formula & space group & case & theory & remark & result \\
\hline
Cu$_{8}$O$_{7}$ & Cm & - & r2SCAN & - & mean force-constant self-term for Cu 203 N/m; mean force-constant self-term for O 210 N/m \\
MgIn$_{2}$SnAs$_{4}$ & I$\bar{4}$2m & - & r2SCAN + SOC & The undoped crystal's own electrons and holes change the coefficient by 10 μV/K or more up to 10¹⁸ per cm³ at 600 K and up to 10¹⁹ at 900 K, and the second set's often at heavier doping and lower temperature too. Those values hang on the gap, and on giving electrons and holes the same relaxation time. r2SCAN usually makes a gap too narrow. HSE06 gives these bands a gap of 0.85 eV & intrinsic Seebeck coefficient at room temperature with DOS scattering -922 uV/K; intrinsic Seebeck coefficient at 600 K with DOS scattering -442 uV/K; intrinsic Seebeck coefficient at 900 K with DOS scattering -281 uV/K \\
TiCoSi & P$\bar{6}$2m & Mg atom occupying a Co lattice site (MgCo), sublattice concentration 1/9 & LDA & - & near-Fermi-level density of states (DOS, window half-width ≈ 0.4 eV) 0.740 states/eV per atom \\
Ru$_{3}$Rh$_{2}$Co$_{7}$ & P3m1 & Ag atom occupying a Ru lattice site (AgRu) (site 1 of 3), 16.7% Ag substitution & PBEsol & - & near-Fermi-level density of states (DOS, window half-width ≈ 0.4 eV) 1.133 states/eV per atom; spin polarization near E$_{F}$ -16.62 %; net magnetic moment of the simulation cell (spin only) 22.95 Bohr magnetons; highest spin magnetic moment among all atomic sites 1.857 Bohr magnetons \\